Simulation summary

Q: What does DFT (r2SCAN) give for IrCuAl2 (Cmme)?
A: The percent change of axes for 1 percent of volume (a) is 0.33, the percent change of axes for 1 percent of volume (b) is 0.32 and the percent change of axes for 1 percent of volume (c) is 0.35.

Q: What does DFT (r2SCAN) give for O8P2SnSr (C2/c)?
A: The percent change of axes for 1 percent of volume (a) is 0.58, the percent change of axes for 1 percent of volume (b) is 0.08 and the percent change of axes for 1 percent of volume (c) is 0.50.

Task: estimate the DFT (r2SCAN) result for Hf3B4 (Immm).
Answer: percent change of axes for 1 percent of volume (a) 0.29, percent change of axes for 1 percent of volume (b) 0.34 and percent change of axes for 1 percent of volume (c) 0.37

Task: estimate the DFT (r2SCAN) result for CHf4N3 (R-3m).
Answer: percent change of axes for 1 percent of volume (a) 0.33 and percent change of axes for 1 percent of volume (c) 0.34

Q: What does r²SCAN+U give for As2BaNi2O8 (R-3)?
A: The percent change of axes for 1 percent of volume (a) is 0.09 and the percent change of axes for 1 percent of volume (c) is 0.82.

Q: What does DFT (r2SCAN) give for ordered GeTe0.5S0.5 (P21/m)?
A: The percent change of axes for 1 percent of volume (a) is 0.27, the percent change of axes for 1 percent of volume (b) is -0.01 and the percent change of axes for 1 percent of volume (c) is 0.71.

Q: What does r²SCAN+U give for AlO5Ti2 (Cmcm)?
A: The percent change of axes for 1 percent of volume (a) is 0.23, the percent change of axes for 1 percent of volume (b) is 0.31 and the percent change of axes for 1 percent of volume (c) is 0.47.

Q: What does DFT (r2SCAN) give for CuAu-type InMg?
A: The percent change of axes for 1 percent of volume (a) is 0.35 and the percent change of axes for 1 percent of volume (c) is 0.30.

Q: What does DFT (r2SCAN) give for Cu2O2Se2Sr2Zn (I4/mmm)?
A: The percent change of axes for 1 percent of volume (a) is 0.21 and the percent change of axes for 1 percent of volume (c) is 0.58.

Task: estimate the DFT (r2SCAN) result for T2-Al2C2Mg.
Answer: percent change of axes for 1 percent of volume (a) 0.27 and percent change of axes for 1 percent of volume (c) 0.47

Q: What does DFT (r2SCAN) give for zinc metasilicate ilmenite?
A: The percent change of axes for 1 percent of volume (a) is 0.26 and the percent change of axes for 1 percent of volume (c) is 0.48.

Task: estimate the DFT (r2SCAN) result for TiP-type AsHf.
Answer: percent change of axes for 1 percent of volume (a) 0.37 and percent change of axes for 1 percent of volume (c) 0.25

Q: What does DFT (r2SCAN) give for BiO19Ta7 (P-6c2)?
A: The percent change of axes for 1 percent of volume (a) is 0.33 and the percent change of axes for 1 percent of volume (c) is 0.34.

Task: estimate the DFT (r2SCAN) result for Cu2InSc2 (P4/mbm).
Answer: percent change of axes for 1 percent of volume (a) 0.28 and percent change of axes for 1 percent of volume (c) 0.45

Task: estimate the DFT (r2SCAN) result for IrSiTi (Pnma).
Answer: percent change of axes for 1 percent of volume (a) 0.41, percent change of axes for 1 percent of volume (b) 0.34 and percent change of axes for 1 percent of volume (c) 0.25

Task: estimate the r²SCAN+rVV10 result for AlAs3Sr3 (Cmce).
Answer: percent change of axes for 1 percent of volume (a) 0.35, percent change of axes for 1 percent of volume (b) 0.36 and percent change of axes for 1 percent of volume (c) 0.30